First-principles data

ScGe2TaO8 (I-4m2) was studied in GGA-PBEsol (remark: doubtful), where its mean distance from Ge to its 4 nearest neighbours equals 1.750 Å.